With DFT-r2SCAN, we obtain for CuAl2-type Zr2Ni(211) surface (Ni termination above Zr) a perpendicular relaxation of the outermost nickel atoms away from the slab's central plane of -0.17 Å. Calculations on Fe7 Sn8(100) surface in #10 (a half-occupied layer of Fe termination above Sn) with DFT-r2SCAN yield a perpendicular relaxation of the outermost iron atoms away from the slab's central plane of -0.20 Å. Calculations on the (001) surface of BaInP in Pnma (ending in In over Ba) with r2SCAN+rVV10 yield a perpendicular relaxation of the outermost indium atoms away from the slab's central plane of 0.18 Å. With DFT-r2SCAN, we obtain for Fe1 Sb1 Ti1(110) surface in #216 (Fe1 Sb1 Ti1 termination above Fe1 Sb1 Ti1) a perpendicular relaxation of the outermost titanium atoms away from the slab's central plane of -0.15 Å, a perpendicular relaxation of the outermost iron atoms away from the slab's central plane of 0.01 Å and a perpendicular relaxation of the outermost antimony atoms away from the slab's central plane of 0.10 Å. With DFT-r2SCAN, we obtain for the (100) surface of Ca5Rh2 in C2/c (ending in Ca over Rh) a perpendicular relaxation of the outermost calcium atoms away from the slab's central plane of -0.06 Å. Calculations on K1 Li3 O4 Pb1(010) surface in #2 (K termination above O) with DFT-r2SCAN yield a perpendicular relaxation of the outermost potassium atoms away from the slab's central plane of -0.06 Å. Calculations on Al1 Cu2 Ga1 O4(11-20) surface in #164 (Al1 Cu2 Ga1 O4 termination above Al1 Cu2 Ga1 O4) with DFT-r2SCAN yield a perpendicular relaxation of the outermost copper atoms away from the slab's central plane of -0.06 Å, a perpendicular relaxation of the outermost gallium atoms away from the slab's central plane of -0.06 Å and a perpendicular relaxation of the outermost aluminum atoms away from the slab's central plane of -0.34 Å. With DFT-r2SCAN, we obtain for the (10-11) surface of CaAs2O6 in P-31m (ending in O over O and As) a perpendicular relaxation of the outermost oxygen atoms away from the slab's central plane of -0.06 Å.